## KAgCeF6 (P-3)
r2SCAN meta-GGA results
m*_DOS (electrons): 27 m_e
CB effective density of states at 300 K: 3.5e+21 cm^-3
energy difference between the first and second conduction bands: 0.00 eV
energy separation ΔE to the next valence band: 0.00 eV

## LuMoO3 (P21/c)
r2SCAN meta-GGA results
net spin moment: 0.00 Bohr magnetons per atom